Q: What does r²SCAN+rVV10 give for Ba2TeSe (#123)?
A: The unit-cell volume is 137.4 Å³, the number of formula units Z is 1 and the volume per atom is 34.34 Å³.

Task: estimate the r²SCAN result for α-AlF3 (R-3c).
Answer: unit cell volume (hexagonal axes) 258.0 Å³ and number of atoms in the cell 24

Task: estimate the PET-OMat-S (machine-learned potential) result for KAlS2 (#15).
Answer: unit cell volume (Z = 4) 446.6 Å³

Q: What does SevenNet-l3i5 (machine-learned potential) give for BaPdZn2Si (#107)?
A: The conventional cell volume (10 atoms) is 214.3 Å³.

Q: What does GGA-PBE give for Mn4Rh (I4/m)?
A: The volume of the conventional unit cell (Z = 2) is 124.1 Å³.

Q: What does PET-MAD-S 1.6 (machine-learned potential) give for Ba5AuAg4 (#123)?
A: The cell volume V is 329.0 Å³, the number of formula units Z is 1 and the volume per atom is 32.90 Å³.

Q: What does HSE give for WV2C2 (R-3m)?
A: The cell volume V (hexagonal axes, 15 atoms) is 158.0 Å³.

Task: estimate the GGA-PBE result for C15 ZrCo2 (#227).
Answer: conventional cell volume (Z = 8) 328.8 Å³

Q: What does GGA-PBEsol give for BaSr2S3 (#15)?
A: The cell volume is 681.2 Å³ and the number of atoms in the cell is 24.

Q: What does DFT-LDA give for chalcopyrite MgGeSb2?
A: The unit cell volume (16 atoms) is 492.1 Å³.

Q: What does PET-MAD-S 1.6 (machine-learned potential) give for Sn2CGe (P3m1)?
A: The unit cell volume (Z = 1) is 87.44 Å³.

Task: estimate the r²SCAN result for MgRh2Ga (#225).
Answer: unit cell volume (Z = 4) 221.9 Å³ and volume per atom 13.87 Å³